We ran r²SCAN on Al2Sn(BO3)2F2 (I41/amd) (at 600 K) and found that its 50% thermal conductivity accumulation frequency at 100 nm grain size is 69 cm^-1 and its 90% thermal conductivity accumulation frequency at 100 nm grain size is 314 cm^-1. When Ba3Ag2Zn3 (Cmcm, orthorhombic) is calculated with r²SCAN, the V_zz at the Ag nucleus is 9.84 ×10²¹ V/m² and the quadrupole asymmetry parameter for silver is 0.24. We ran r²SCAN on a B2 TmTl(110) slab (outermost layer TmTl, subsurface TmTl) and found that its WF is 3.81 eV. We ran r²SCAN on Y3Rh3In2Sn (Amm2, orthorhombic) (remark: metallic, and in good metals electrons carry most of the heat) and found that its K/μ is 3.75, its v_l is 4.27 km/s, its sound velocity v_T (shear mode) is 1.90 km/s, its average speed of sound is 2.14 km/s, its Θ_D is 230 K and its κ_min is 0.59 W/m-K. When Zn3(BO3)(PO4) (Cm) is calculated with HSE06, the calculated energy gap is 5.31 eV. When NaAlSnS4 (I-4, tetragonal) is calculated with r²SCAN+SOC, the enthalpy of formation is -1.02 eV atom⁻¹. When the GdAlO3(100)/Lu2WO6(001) heterojunction is calculated with r²SCAN+rVV10 with HSE06 band edges (remark: 4f levels left out), the VBM of GdAlO3 relative to Lu2WO6 is -0.14 eV and the CBM of GdAlO3 relative to Lu2WO6 is 1.95 eV. We ran r²SCAN+U on FeVMoO7 (P-1) and found that its first-neighbor distance r(V–O) is 1.66 Å, its first-neighbor distance r(Mo–O) is 1.70 Å and its first-neighbor distance r(Fe–O) is 1.97 Å. When a vacant Cu site (VCu) in Cu2SiS3 (Cmc21, orthorhombic) (optimal growth conditions for forming the defect) is calculated with r²SCAN with HSE06 band edges, the formation energy with the Fermi level at midgap is 0.05 eV. We ran r²SCAN on Ba2Zn3Sn (Fmmm, orthorhombic) and found that its mean Bader atomic volume of barium is 30.3 Å³, its mean Bader atomic volume of zinc is 26.8 Å³ and its mean Bader atomic volume of tin is 40.1 Å³. When CoSn2 (cobalt distannide) (C2/m, monoclinic) is calculated with r²SCAN, the reflectance dip wavelength is 460 nm and the reflectivity at the dip is 51 %. When BaZrO3 (barium zirconium oxide) (I4/mcm, tetragonal) is calculated with HSE06, the calculated direct band gap is 4.73 eV, the calculated band gap with SOC is 4.70 eV, the mass per unit volume is 6.23 g/cm³ and the decomposition energy ΔE_d (compound minus competing phases) is -48 meV atom⁻¹. When BaZrO3 (cubic perovskite, Pm-3m) is measured, the smallest direct gap is 5.3 eV (Gamma-Gamma) and the band gap is 5.3 eV. When BaZrO3 (cubic, Pm-3m) is measured, the density is 6.26 g/cm³ (theoretical density). When AgV2F12 (P-1) is calculated with r²SCAN+rVV10, the magnetic moment is 0.07 Bohr magnetons per atom. When In4Sb2S9 (P-3c1, trigonal) is calculated with HSE06 with spin–orbit coupling, the intrinsic carrier density at 900 K is 4.8e+16 per cm³. We ran r²SCAN+rVV10 on gallium tin silicon oxide glass (Ga0.8Sn0.12Si0.08O1.6) (remark: a learned potential made the glass) and found that its mass density ρ_m is 5.212 g/cm³, its elastic modulus is 117.886 GPa, its average cation coordination number is 4.733, its average distance between bonded atoms is 1.901 Å and its ΔE_f is -2.054 eV atom⁻¹. We ran r²SCAN+rVV10 on Sn3Bi (Immm, orthorhombic) and found that its unscreened Drude plasma frequency ħω_p is 8.90 eV, its minimum Drude plasma frequency over polarization directions is 8.71 eV, its energy of the lowest-lying plasmon is 13.67 eV, its plasmonic FOM (−Re ε/Im ε) at 633 nm is 1.7, its solar energy absorption of an opaque layer is 13 % and its T_lum (film thickness 10 nm) is 14 %. We ran r²SCAN+U on ErMn2O5 (Pbam) and found that its c-axis hole mass m_h,c is 4.2 m_e and its hole effective mass along the a axis is 4.5 m_e. We ran r²SCAN on Na2Tm2B2TeO10 (P21/c, monoclinic) and found that its V_zz at the Na nucleus is -1.03 ×10²¹ V/m², its quadrupole asymmetry parameter for sodium is 0.27, its magnitude of the Na quadrupole coupling constant is 2.59 MHz, its maximum sodium nuclear quadrupole resonance (NQR) frequency is 1.31 MHz, its V_zz at the B nucleus is 2.69 ×10²¹ V/m² and its quadrupole asymmetry parameter for boron is 0.42. When InVSe3 (P21/m) is calculated with r²SCAN, the magnetic moment is 0.00 Bohr magnetons per atom. We ran r²SCAN on Be2Zn3S5 (R3m) (at 5 GPa) and found that its electron effective mass m* is 0.41 m_e. We ran BEEF-vdW on MnAlSn (I4mm) and found that its cell volume per atom is 15.7 Å^3/atom. When LaPtIn (P-62m) is calculated with r²SCAN, the enthalpy of formation is -1.10 eV atom⁻¹. When Ho(10-10) deposited on ZnSnF6(01-12) is calculated with r²SCAN+rVV10 with HSE06 band edges (remark: this method failed a lab check: a barrier's change between two metals on one substrate; 4f levels left out), the φ_Bn is 0.76 eV and the φ_Bp is 5.57 eV. We ran r²SCAN on Li6NBr3 (P21/c, monoclinic) and found that its K/μ is 2.03, its v_l is 3.93 km/s, its sound velocity v_T (shear mode) is 2.14 km/s, its average speed of sound is 2.39 km/s, its Θ_D is 273 K and its κ_min is 0.67 W/m-K.